* Bi5SbSe4Te5 in Cm: DFT (LDA) conventional cell volume (Z = 2) 903.0 Å³, volume per atom 30.10 Å³
* PtNiSi$_2$ in Pmn2$_1$: DFT-PBEsol conventional cell volume 107.5 Å³, number of formula units Z 2, volume per atom 13.43 Å³
* Fe$_2$Co$_3$Si in P-3m1: DFT-r2SCAN conventional cell volume 66.99 Å³, number of atoms in the cell 6
* MAX-phase Zr$_2$InN: DFT-r2SCAN conventional cell volume (Z = 2) 139.8 Å³
* Rb$_3$K$_3$Te$_2$SSe$_3$ in R3: DFT (LDA) conventional cell volume (hexagonal axes, 36 atoms) 1258 Å³, volume per atom 34.95 Å³
* EuPdGa$_3$ in Cmcm: PBE+U conventional cell volume 409.6 Å³, number of formula units Z 4
* Y$_2$Au$_2$MgSn in P3m1: PET-OMat-S (machine-learned potential) conventional cell volume (Z = 1) 143.5 Å³, volume per atom 23.91 Å³
* In4Sb3PS4 in Cm: DFT-PBEsol conventional cell volume (Z = 2) 603.4 Å³